r²SCAN + SOC gives CB electrons in K4BeP2 [R-3m, #166] a highest power factor normalised by the relaxation time at 900 K with a Seebeck coefficient of magnitude no less than 100 microvolts per K of 12 ×10¹⁰ W/(m K² s).
r²SCAN+rVV10 predicts that Rb2HfBr2F4 [I4/mmm] has an atomic volume of 25.9 Å^3/atom.
r²SCAN with HSE06 band edges gives a native O interstitial (O_i) in YSc3O6 [P21/m, #11] (remark: further charges may be stable) a full width at half maximum of the emission band at room temperature for electron capture at charge -1 of 0.78 eV.
r²SCAN with HSE06 band edges predicts that the O vacancy (V_O) in KTP-type KGeO(PO4) (Wyck. 4a, frac. coords. 0.23 0.55 0.69, most defect-favoring growth limit) has an energy of defect formation with the Fermi level at the gap centre of 1.23 eV.